crystal & space group & system & theory & result \\
\hline
Cs3Nb2Cl15 & P-1 & temperature: 300, bands: hse06, carriers: holes, doping: 19 & AMSET (r2SCAN's bands fitted to HSE06's, with spin-orbit coupling) & AMSET-predicted Seebeck coefficient α at nh = 10¹⁹ cm⁻³ and T = 300 K 504 μV/K \\
SmAgSe2 & No. 156 & temperature: 300, carriers: holes, doping: 19 & AMSET in r2SCAN with spin-orbit coupling & AMSET-predicted Seebeck coefficient α at nh = 10¹⁹ cm⁻³ and T = 300 K 254 μV/K \\
β-TeO2 & - & temperature: 300, bands: hse06, carriers: holes, doping: 19 & AMSET (r2SCAN's bands fitted to HSE06's, with spin-orbit coupling) & AMSET-predicted Seebeck coefficient α at nh = 10¹⁹ cm⁻³ and T = 300 K 278 μV/K \\
Li2MgS2 & No. 164 & temperature: 300, bands: hse06, carriers: holes, doping: 19 & AMSET (r2SCAN's bands fitted to HSE06's, with spin-orbit coupling) & AMSET-predicted Seebeck coefficient α at nh = 10¹⁹ cm⁻³ and T = 300 K 272 μV/K; maximum p-type power factor at 300 K from AMSET 5.6 μW/(cm K²); p-type zT_max at 300 K for an assumed κ_lat 0.14 \\
Au2S & No. 224 & temperature: 300, carriers: holes, doping: 19 & AMSET in r2SCAN with spin-orbit coupling & AMSET-predicted Seebeck coefficient α at nh = 10¹⁹ cm⁻³ and T = 300 K 237 μV/K \\
MgSe & No. 194 & temperature: 300, carriers: holes, doping: 19 & AMSET in r2SCAN with spin-orbit coupling & AMSET-predicted Seebeck coefficient α at nh = 10¹⁹ cm⁻³ and T = 300 K 189 μV/K \\
NaNbO2 & No. 194 & temperature: 300, bands: hse06, carriers: holes, doping: 19 & AMSET (r2SCAN's bands fitted to HSE06's, with spin-orbit coupling) & AMSET-predicted Seebeck coefficient α at nh = 10¹⁹ cm⁻³ and T = 300 K 243 μV/K \\
CaSiAsBr3 & P3m1 & temperature: 300, carriers: holes, doping: 19 & AMSET in r2SCAN with spin-orbit coupling & AMSET-predicted Seebeck coefficient α at nh = 10¹⁹ cm⁻³ and T = 300 K 285 μV/K \\